Calculated properties

LiMgInCl6 (space group P-31c)
functional: r²SCAN
energy above hull: 16 meV/atom
cohesive energy: 3.29 eV/atom
density: 2.91 g/cm³

Mg14MnTiO16 (space group Pmmm)
functional: r2SCAN+U
energy above hull: 63 meV/atom
density: 3.80 g/cm³

tetragonal SnNa6O5 (space group I4mm, no. 107)
functional: r²SCAN
energy above hull: 10 meV/atom
cohesive energy: 3.62 eV/atom
density: 3.57 g/cm³
formation energy with spin-orbit coupling: -1.629 eV/atom

LaAsO3 (space group R-3m)
functional: r2SCAN+rVV10
energy above hull: 205 meV/atom
cohesive energy: 5.69 eV/atom
density: 4.62 g/cm³

Ba2CoTeO6 (space group C2/m)
functional: r2SCAN+U
energy above hull: 0.0 meV/atom
density: 6.63 g/cm³
formation energy with spin-orbit coupling: -2.214 eV/atom

tetragonal Pa2MnCoO8 (space group I-4, no. 82)
functional: r2SCAN+U
energy above hull: 113 meV/atom
density: 8.00 g/cm³
formation energy with spin-orbit coupling: -2.909 eV/atom

rhombohedral RhCaSr3O6 (space group R-3c, no. 167)
functional: r²SCAN
energy above hull: 0.0 meV/atom
cohesive energy: 5.31 eV/atom
density: 5.35 g/cm³

monoclinic CaCoS2O8 (space group C2/m, no. 12)
functional: r2SCAN+U
energy above hull: 17 meV/atom
density: 3.26 g/cm³

monoclinic C9H8Cl2O (space group P21/c, no. 14)
functional: r2SCAN+rVV10
energy above hull: 204 meV/atom
cohesive energy: 4.84 eV/atom
density: 1.53 g/cm³

trigonal InAg2YO4 (space group P-3m1, no. 164)
functional: r²SCAN
energy above hull: 20 meV/atom
cohesive energy: 4.79 eV/atom
density: 6.41 g/cm³

tetragonal Cu2Cs3F7 (space group I4/mmm, no. 139)
functional: r2SCAN+U
energy above hull: 46 meV/atom
density: 5.28 g/cm³

monoclinic PtSr4Ba (space group C2/c, no. 15)
functional: r²SCAN
energy above hull: 18 meV/atom
cohesive energy: 2.87 eV/atom
density: 3.83 g/cm³
formation energy with spin-orbit coupling: -0.359 eV/atom